| Compound | Symmetry | System | Theory | Remark | Magnetic moment per atom [μB/atom] |
|---|---|---|---|---|---|
| cubic Laves phase PuPt$_{2}$ | - | - | SOGGA | - | 1.69 |
| ordered Sc$_{3}$In$_{0.75}$Al$_{0.25}$ | P4/mmm, #123 | - | DFT (r2SCAN) | - | 0.47 |
| RbBiMnCl$_{6}$ | P-31c, #163 | - | r2SCAN+U+rVV10 | - | 0.56 |
| NaMn$_{2}$P$_{2}$ | I4/mmm, #139 | - | DFT (r2SCAN) | - | 0.00 |
| SrCo$_{4}$As$_{12}$ | Im-3, #204 | - | revTPSS | - | 0.00 |
| MnCu$_{2}$Ga | Fm-3m, #225 | I4/mmm symmetry prior to optimization | DFT (r2SCAN) | - | 0.98 |
| SrCr2C2 | I4/mmm | - | N12 | - | 0.00 |
| Fe$_{3}$Al$_{2}$Si$_{3}$O$_{12}$ | Cc, #9 | - | r2SCAN+U | - | 0.00 |
| Bi$_{2}$Mg$_{8}$Te$_{5}$ | P3m1, #156 | - | r2SCAN+rVV10 | - | 0.00 |
| Cu2OF2 | Fddd | - | r2SCAN+U | - | 0.00 |
| Hf$_{2}$TiO$_{5}$ | Amm2, #38 | - | r2SCAN+U | the magnetic order is undecided | 0.11 |
| Ti$_{2}$CN | R-3m, #166 | - | DFT (r2SCAN) | - | 0.00 |
| CsRhNp$_{2}$S$_{4}$ | Cmcm, #63 | - | DFT (r2SCAN) | - | 0.88 |
| La$_{4}$O$_{4}$Se$_{3}$ | Amm2, #38 | - | DFT (r2SCAN) | - | 0.00 |
| Co$_{3}$Cu$_{2}$ | R-3m, #166 | (10-11) surface plane, 6.4 Å thin film | DFT (r2SCAN) | - | 1.11 |
| GdO$_{2}$ | P4$_{2}$/mnm, #136 | - | DFT-PBEsol | - | 2.00 |